DFT results

Compound & Symmetry & System & experiment & Theory & Remark & Result \\
\hline
Zn$_{3}$IrSr$_{4}$ & Pmm2, #25 & - & - & r²SCAN & - & theoretical density 5.20 g/cc; energy relative to competing phases 27 meV atom⁻¹; atomisation energy per atom 2.59 eV/atom; D(E$_{F}$) 0.62 per eV per atom \\
beta-ZnB4O7 & - & - & - & r²SCAN & - & theoretical density 4.05 g/cc; energy relative to competing phases 22 meV atom⁻¹; atomisation energy per atom 6.26 eV/atom \\
Ir$_{2}$GeSi & P4/nmm, #129 & - & - & r²SCAN & - & theoretical density 13.86 g/cc; average nearest-neighbor distance ⟨d$_{NN}$⟩ 2.445 angstrom; cell parameter a 3.326 angstrom; length of lattice vector c 10.51 angstrom; average nearest-neighbor distance at the 10-coordinate Ir site 2.747 angstrom \\
melt-quenched amorphous Si$_{0.39}$Zr$_{0.31}$Ta$_{0.3}$O$_{2.15}$ & - & - & - & r²SCAN+rVV10 & a learned potential made the glass & mass per unit volume 4.85 g/cc \\
LaCuOS & Cmme & - & LaCuOS (P4/nmm): density = 6.14 g/cm³ (measured density) & r²SCAN & - & theoretical density 5.707 g/cc; average nearest-neighbor distance ⟨d$_{NN}$⟩ 2.272 angstrom; cell parameter a 5.700 angstrom; lattice constant b 5.734 angstrom; length of lattice vector c 8.919 angstrom; average nearest-neighbor distance at the 2-coordinate Cu site 2.172 angstrom \\
Ni6GeSi & P4/mmm & - & - & r²SCAN & - & theoretical density 8.78 g/cc; energy relative to competing phases 0 meV atom⁻¹; atomisation energy per atom 4.90 eV/atom; D(E$_{F}$) 0.52 per eV per atom \\
Al$_{4}$Be$_{16}$Rh$_{3}$Os & P3m1, #156 & - & - & r²SCAN & - & theoretical density 5.49 g/cc; energy relative to competing phases -6 meV atom⁻¹; atomisation energy per atom 4.69 eV/atom; D(E$_{F}$) 0.12 per eV per atom \\
PbSrK$_{2}$Si$_{2}$O$_{7}$ & P3, #143 & - & - & r²SCAN & - & theoretical density 4.126 g/cc; average nearest-neighbor distance ⟨d$_{NN}$⟩ 1.892 angstrom; cell parameter a 5.673 angstrom; length of lattice vector c 7.814 angstrom; average nearest-neighbor distance at the 4-coordinate Si site 1.640 angstrom \\
ScYCO & R-3m, #166 & - & - & r²SCAN & - & theoretical density 4.334 g/cc; average nearest-neighbor distance ⟨d$_{NN}$⟩ 2.216 angstrom; cell parameter a 3.548 angstrom; length of lattice vector c 34.13 angstrom; average distance from the Sc site to its first coordination shell 2.076 angstrom \\
SnBrCl & Cmmm, #65 & - & - & r²SCAN & - & theoretical density 3.804 g/cc; average nearest-neighbor distance ⟨d$_{NN}$⟩ 2.884 angstrom; cell parameter a 9.375 angstrom; lattice constant b 10.03 angstrom; length of lattice vector c 4.347 angstrom; average nearest-neighbor distance at the 6-coordinate Sn site 2.914 angstrom \\
Ga$_{2}$Ag$_{2}$LaSr & P-3m1, #164 & -1.2% uniaxial strain along [11-20] & - & r²SCAN & - & theoretical density 6.361 g/cc; average nearest-neighbor distance ⟨d$_{NN}$⟩ 2.884 angstrom; shortest Sr nearest-neighbour distance 3.420 angstrom \\
Rh$_{6}$TaSb & Fm-3m, #225 & - & - & r²SCAN & - & theoretical density 12.97 g/cc; energy relative to competing phases 44 meV atom⁻¹; atomisation energy per atom 5.81 eV/atom; D(E$_{F}$) 0.47 per eV per atom \\
Lu2BiO2 & P-3m1 & - & - & r²SCAN+rVV10 & - & theoretical density 10.87 g/cc; energy relative to competing phases 93 meV atom⁻¹ \\
HfFeIrGa & F-43m & - & - & r²SCAN & - & theoretical density 14.18 g/cc; average nearest-neighbor distance ⟨d$_{NN}$⟩ 2.663 angstrom; cell parameter a 6.149 angstrom; average nearest-neighbor distance at the 8-coordinate Ga site 2.663 angstrom \\
Rh$_{4}$FeGe$_{2}$ & I4/mmm, #139 & - & - & r²SCAN & - & theoretical density 10.56 g/cc; energy relative to competing phases 148 meV atom⁻¹; atomisation energy per atom 5.20 eV/atom; D(E$_{F}$) 0.49 per eV per atom \\
Li4Cl3Br & Pm-3m & +1.2% biaxial strain in the (001) plane & - & HSE06 & - & theoretical density 2.469 g/cc; average nearest-neighbor distance ⟨d$_{NN}$⟩ 2.583 angstrom; shortest Li nearest-neighbour distance 2.583 angstrom; maximum first-shell Li–neighbour separation r$_{max}$ 2.639 angstrom; strain perpendicular to the (001) plane -0.942 % \\
WSi$_{2}$O$_{7}$ & P4bm, #100 & - & - & r²SCAN+rVV10 & - & theoretical density 3.94 g/cc; energy relative to competing phases 58 meV atom⁻¹; atomisation energy per atom 6.51 eV/atom \\
AlMn$_{6}$Ta$_{5}$ & Immm, #71 & - & - & r²SCAN & - & theoretical density 12.6 g/cc \\
Y2MnCrO6 & P21/c & - & - & r²SCAN+U & elastically unstable & theoretical density 5.69 g/cc \\
amorphous Fe75B25 & - & - & - & r²SCAN & a learned potential made the glass & density (d) 7.258 g/cc; ⟨CN⟩ 12.1; average bond length 2.441 angstrom; energy of formation from the elements -0.00102 eV/atom \\
Co(C$_{5}$H$_{3}$ON$_{4}$)(N$_{3}$)·H$_{2}$O & P2$_{1}$/c, #14 & - & - & r²SCAN+rVV10 & - & theoretical density 2.09 g/cc; energy relative to competing phases 370 meV atom⁻¹; atomisation energy per atom 4.75 eV/atom \\
TaCu$_{2}$O$_{4}$ & Pnma, #62 & - & - & r²SCAN+rVV10 & - & theoretical density 8.07 g/cc; energy relative to competing phases 45 meV atom⁻¹; atomisation energy per atom 5.86 eV/atom \\
ZnBeO2 & P42/mmc & - & - & r²SCAN+rVV10 & - & theoretical density 4.19 g/cc; atomisation energy per atom 4.64 eV/atom \\
CdMgTeSe & P4/mmm, #123 & 3 + 3 superlattice & - & r²SCAN & - & theoretical density 5.748 g/cc; average nearest-neighbor distance ⟨d$_{NN}$⟩ 2.790 angstrom; cell parameter a 4.118 angstrom; length of lattice vector c 17.54 angstrom; mean separation ⟨d⟩ between tellurium and its 6 closest neighbors 2.985 angstrom; mean separation ⟨d⟩ between selenium and its 6 closest neighbors 2.850 angstrom \\
Ta3W5 & Im-3m & - & - & revTPSS & - & theoretical density 18.63 g/cc; D(E$_{F}$) 0.44 per eV per atom \\
Ge2Te3 & C2/m & - & - & r²SCAN & - & theoretical density 4.50 g/cc; energy relative to competing phases 21 meV atom⁻¹; atomisation energy per atom 2.95 eV/atom \\
In$_{2}$Mg$_{2}$SeS$_{4}$ & P-3m1, #164 & - & - & vdW-DF3-opt2 & - & theoretical density 3.89 g/cc; energy relative to competing phases 49 meV atom⁻¹ \\
RuCoPS & Pmn2$_{1}$, #31 & no spin & - & r²SCAN & - & theoretical density 6.99 g/cc; atomisation energy per atom 4.73 eV/atom; D(E$_{F}$) 0.292 per eV per atom \\
NbRbF$_{3}$ & Pm-3m, #221 & - & - & r²SCAN & doubtful: the cells may be in different spin or electronic states, so their differences needn't come from the stated change & theoretical density 4.848 g/cc; average nearest-neighbor distance ⟨d$_{NN}$⟩ 2.339 angstrom; cell parameter a 4.320 angstrom; average nearest-neighbor distance at the 6-coordinate Nb site 2.160 angstrom \\
melt-quenched amorphous Sb$_{0.17}$Se$_{0.83}$ & - & - & - & r²SCAN+rVV10 & - & mass per unit volume 4.71 g/cc \\
Y$_{4}$O & C2/c, #15 & - & - & r²SCAN+rVV10 & - & theoretical density 4.28 g/cc \\
melt-quenched amorphous Bi$_{0.67}$Zr$_{0.33}$O$_{1.665}$ & - & - & - & r²SCAN+rVV10 & a learned potential made the glass & density (d) 7.586 g/cc; elastic modulus 61.246 GPa; average cation coordination 5.415; average bond length 2.214 angstrom; energy of formation from the elements -2.154 eV/atom \\